At the r2SCAN + SOC level, CdSnSbAs (Cc) (remark: The undoped crystal's own electrons and holes change the coefficient by 10 μV/K or more up to 10¹⁹ per cm³ at 300 K, up to 10¹⁹ at 600 K and up to 10²⁰ at 900 K, and the second set's often at heavier doping and lower temperature too. Those values, of which some even have their sign reversed, hang on the gap, and on giving electrons and holes the same relaxation time. r2SCAN usually makes a gap too narrow. HSE06 gives these bands a gap of 0.09 eV) shows a Seebeck coefficient α without doping (third most conductive axis, T = 300 K) of -87 μV K⁻¹, a Seebeck coefficient α without doping (third most conductive axis, T = 600 K) of -70 μV K⁻¹ and a Seebeck coefficient α without doping (third most conductive axis, T = 900 K) of -68 μV K⁻¹.
According to HSE06 + SOC, Zr₂Ni₂AlBi (I4̄2d, no. 122) has a Seebeck coefficient along a at zero doping and T = 600 K of -337 μV K⁻¹, a Seebeck coefficient along a at zero doping and T = 900 K of -262 μV K⁻¹, a Seebeck tensor component Scc at 600 K without doping of -390 μV K⁻¹ and a Seebeck tensor component Scc at 900 K without doping of -322 μV K⁻¹.
According to r2SCAN + SOC, BaPt₂S₄ (P2₁/m, no. 11) (remark: The undoped crystal's own electrons and holes change the coefficient by 10 μV/K or more up to 10¹⁸ per cm³ at 900 K, and the second set's often at heavier doping and lower temperature too. Those values hang on the gap, and on giving electrons and holes the same relaxation time. r2SCAN usually makes a gap too narrow. HSE06 gives these bands a gap of 2.12 eV) has a Seebeck coefficient α at 900 K without doping of -378 μV K⁻¹.
At the r2SCAN + SOC level, AgCdAlTe3 (Cm) (remark: The undoped crystal's own electrons and holes change the coefficient by 10 μV/K or more up to 10¹⁸ per cm³ at 900 K, and the second set's often at heavier doping and lower temperature too. Those values hang on the gap, and on giving electrons and holes the same relaxation time. r2SCAN usually makes a gap too narrow. HSE06 gives these bands a gap of 1.22 eV) shows a thermopower S (undoped, best-conducting direction, 600 K) of -162 μV K⁻¹, a thermopower S (undoped, best-conducting direction, 900 K) of -144 μV K⁻¹, a 600 K undoped thermopower along the axis of second-highest σ of -520 μV K⁻¹, a 900 K undoped thermopower along the axis of second-highest σ of -322 μV K⁻¹, a Seebeck coefficient α without doping (third most conductive axis, T = 600 K) of -795 μV K⁻¹ and a Seebeck coefficient α without doping (third most conductive axis, T = 900 K) of -558 μV K⁻¹.
According to HSE06, DySb (Fm-3m) has a Seebeck coefficient α at 300 K without doping of -4 μV K⁻¹, a Seebeck coefficient α at 600 K without doping of -9 μV K⁻¹ and a Seebeck coefficient α at 900 K without doping of -12 μV K⁻¹.
According to r2SCAN + SOC, Sn₆SiO₈ (F4̄3m, no. 216) has a Seebeck coefficient α at 900 K without doping of -568 μV K⁻¹.
According to HSE06 + SOC, RhAsS (Pca2₁, no. 29) has a Seebeck coefficient α at 900 K without doping of 320 μV K⁻¹.
At the r2SCAN + SOC level, Ti₂FePtSb₂ (I4̄2d, no. 122) (remark: The undoped crystal's own electrons and holes change the coefficient by 10 μV/K or more up to 10¹⁹ per cm³ at 900 K, and the second set's often at heavier doping and lower temperature too. Those values hang on the gap, and on giving electrons and holes the same relaxation time. HSE06 gives these bands a gap of 1.55 eV) shows a Seebeck coefficient along a at zero doping and T = 600 K of -112 μV K⁻¹, a Seebeck coefficient along a at zero doping and T = 900 K of 43 μV K⁻¹, a Seebeck tensor component Scc at 600 K without doping of -500 μV K⁻¹ and a Seebeck tensor component Scc at 900 K without doping of -242 μV K⁻¹.
At the r2SCAN + SOC level, In₂Se₃ (P3̄m1, no. 164) (remark: The undoped crystal's own electrons and holes change the coefficient by 10 μV/K or more up to 10¹⁸ per cm³ at 300 K, up to 10²⁰ at 600 K and up to 10²⁰ at 900 K, and the second set's often at heavier doping and lower temperature too. Those values, of which some even have their sign reversed, hang on the gap, and on giving electrons and holes the same relaxation time. r2SCAN usually makes a gap too narrow. HSE06 gives these bands a gap of 0.60 eV) shows a Seebeck coefficient along a at zero doping and T = 300 K of -396 μV K⁻¹, a Seebeck coefficient along a at zero doping and T = 600 K of -221 μV K⁻¹, a Seebeck coefficient along a at zero doping and T = 900 K of -165 μV K⁻¹, a Seebeck tensor component Scc at 300 K without doping of 98 μV K⁻¹, a Seebeck tensor component Scc at 600 K without doping of 77 μV K⁻¹ and a Seebeck tensor component Scc at 900 K without doping of 59 μV K⁻¹.
At the HSE06 + SOC level, AuSiP (R3m, no. 160) shows a Seebeck coefficient α at 900 K without doping of -386 μV K⁻¹.
According to r2SCAN + SOC, Ba₃SnO (Imma, no. 74) (remark: The undoped crystal's own electrons and holes change the coefficient by 10 μV/K or more up to 10¹⁹ per cm³ at 300 K, up to 10²⁰ at 600 K and up to 10²⁰ at 900 K, and the second set's often at heavier doping and lower temperature too. Those values hang on the gap, and on giving electrons and holes the same relaxation time. r2SCAN can close a real gap) has a Seebeck coefficient α at 300 K without doping of -2 μV K⁻¹, a Seebeck coefficient α at 600 K without doping of 26 μV K⁻¹ and a Seebeck coefficient α at 900 K without doping of 26 μV K⁻¹.
At the r2SCAN + SOC level, WSeS (P3̄m1, no. 164) (remark: The undoped crystal's own electrons and holes change the coefficient by 10 μV/K or more up to 10¹⁸ per cm³ at 600 K and up to 10¹⁹ at 900 K, and the second set's often at heavier doping and lower temperature too. Those values hang on the gap, and on giving electrons and holes the same relaxation time. r2SCAN usually makes a gap too narrow. HSE06 gives these bands a gap of 0.96 eV) shows a Seebeck coefficient α at 600 K without doping of -168 μV K⁻¹ and a Seebeck coefficient α at 900 K without doping of -132 μV K⁻¹.
According to HSE06 + SOC, KHgSb (P6₃/mmc, no. 194) has a Seebeck coefficient α at 300 K without doping of -259 μV K⁻¹, a Seebeck coefficient α at 600 K without doping of -157 μV K⁻¹ and a Seebeck coefficient α at 900 K without doping of -128 μV K⁻¹.
According to r2SCAN + SOC, SrYAgSe3 (Cmcm) has a Seebeck coefficient along a at zero doping and T = 900 K of -370 μV K⁻¹, an undoped b-axis Seebeck coefficient at 900 K of -172 μV K⁻¹ and a Seebeck tensor component Scc at 900 K without doping of 395 μV K⁻¹.
According to HSE06 + SOC, In₂Ga₃As₃S₃ (Pmm2, no. 25) has a Seebeck coefficient along a at zero doping and T = 900 K of -161 μV K⁻¹, an undoped b-axis Seebeck coefficient at 900 K of -1013 μV K⁻¹ and a Seebeck tensor component Scc at 900 K without doping of -729 μV K⁻¹.
According to r2SCAN + SOC, monoclinic GaTe (C2/m) has a Seebeck coefficient α at 600 K without doping of -315 μV K⁻¹ and a Seebeck coefficient α at 900 K without doping of -195 μV K⁻¹.
At the r2SCAN + SOC level, Na₂CdSn (P6₃/mmc, no. 194) (remark: The undoped crystal's own electrons and holes change the coefficient by 10 μV/K or more up to 10²⁰ per cm³ at 300 K, up to 10²⁰ at 600 K and up to 10²⁰ at 900 K, and the second set's often at heavier doping and lower temperature too. Those values, of which some even have their sign reversed, hang on the overlap, and on giving electrons and holes the same relaxation time. r2SCAN can close a real gap) shows a Seebeck coefficient along a at zero doping and T = 300 K of 3 μV K⁻¹, a Seebeck coefficient along a at zero doping and T = 600 K of 16 μV K⁻¹, a Seebeck coefficient along a at zero doping and T = 900 K of 24 μV K⁻¹, a Seebeck tensor component Scc at 300 K without doping of -57 μV K⁻¹, a Seebeck tensor component Scc at 600 K without doping of -99 μV K⁻¹ and a Seebeck tensor component Scc at 900 K without doping of -133 μV K⁻¹.
According to HSE06 + SOC, Sr₂CuZn₂P₃ (P6₃/mmc, no. 194) has a Seebeck coefficient α at 600 K without doping of 103 μV K⁻¹.
According to r2SCAN + SOC, Cu₂MgSnSe₄ (P4̄2m, no. 111) (remark: The undoped crystal's own electrons and holes change the coefficient by 10 μV/K or more up to 10²⁰ per cm³ at 300 K, up to 10²¹ at 600 K and up to 10²¹ at 900 K, and the second set's often at heavier doping and lower temperature too. Those values, of which some even have their sign reversed, hang on the overlap, and on giving electrons and holes the same relaxation time. r2SCAN can close a real gap. HSE06 gives these bands a gap of 0.40 eV) has a Seebeck coefficient α at 300 K without doping of 7 μV K⁻¹, a Seebeck coefficient α at 600 K without doping of -2 μV K⁻¹ and a Seebeck coefficient α at 900 K without doping of -11 μV K⁻¹.
According to r2SCAN + SOC, Sc₂Se₃ (C2/m, no. 12) (remark: The undoped crystal's own electrons and holes change the coefficient by 10 μV/K or more up to 10¹⁸ per cm³ at 900 K, and the second set's often at heavier doping and lower temperature too. Those values hang on the gap, and on giving electrons and holes the same relaxation time. r2SCAN usually makes a gap too narrow. HSE06 gives these bands a gap of 1.24 eV) has a thermopower S (undoped, best-conducting direction, 600 K) of -125 μV K⁻¹, a thermopower S (undoped, best-conducting direction, 900 K) of -99 μV K⁻¹, a 600 K undoped thermopower along the axis of second-highest σ of -54 μV K⁻¹, a 900 K undoped thermopower along the axis of second-highest σ of -26 μV K⁻¹, a Seebeck coefficient α without doping (third most conductive axis, T = 600 K) of 41 μV K⁻¹ and a Seebeck coefficient α without doping (third most conductive axis, T = 900 K) of -11 μV K⁻¹.
At the r2SCAN + SOC level, InP₃ (R3̄m, no. 166) (remark: The undoped crystal's own electrons and holes change the coefficient by 10 μV/K or more up to 10²¹ per cm³ at 300 K, up to 10²¹ at 600 K and up to 10²¹ at 900 K, and the second set's often at heavier doping and lower temperature too. Those values hang on the overlap, and on giving electrons and holes the same relaxation time. r2SCAN can close a real gap. HSE06 gives these bands no gap) shows a Seebeck coefficient along a at zero doping and T = 300 K of 13 μV K⁻¹, a Seebeck coefficient along a at zero doping and T = 600 K of 23 μV K⁻¹, a Seebeck coefficient along a at zero doping and T = 900 K of 27 μV K⁻¹, a Seebeck tensor component Scc at 300 K without doping of 14 μV K⁻¹, a Seebeck tensor component Scc at 600 K without doping of 23 μV K⁻¹ and a Seebeck tensor component Scc at 900 K without doping of 27 μV K⁻¹.
At the HSE06 level, HoCuPb (P6₃mc, no. 186) shows a Seebeck coefficient α at 300 K without doping of -10 μV K⁻¹, a Seebeck coefficient α at 600 K without doping of -19 μV K⁻¹ and a Seebeck coefficient α at 900 K without doping of -26 μV K⁻¹.
At the HSE06 + SOC level, AgMgInSe₃ (Cm, no. 8) shows a thermopower S (undoped, best-conducting direction, 900 K) of -159 μV K⁻¹, a 900 K undoped thermopower along the axis of second-highest σ of -631 μV K⁻¹ and a Seebeck coefficient α without doping (third most conductive axis, T = 900 K) of -699 μV K⁻¹.
According to r2SCAN + SOC, NiGeS₃ (C2/m, no. 12) (remark: The undoped crystal's own electrons and holes change the coefficient by 10 μV/K or more up to 10¹⁹ per cm³ at 900 K, and the second set's often at heavier doping and lower temperature too. Those values, of which some even have their sign reversed, hang on the gap, and on giving electrons and holes the same relaxation time. r2SCAN usually makes a gap too narrow) has a thermopower S (undoped, best-conducting direction, 600 K) of -809 μV K⁻¹, a thermopower S (undoped, best-conducting direction, 900 K) of -608 μV K⁻¹, a 600 K undoped thermopower along the axis of second-highest σ of -760 μV K⁻¹, a 900 K undoped thermopower along the axis of second-highest σ of -554 μV K⁻¹, a Seebeck coefficient α without doping (third most conductive axis, T = 600 K) of 433 μV K⁻¹ and a Seebeck coefficient α without doping (third most conductive axis, T = 900 K) of 358 μV K⁻¹.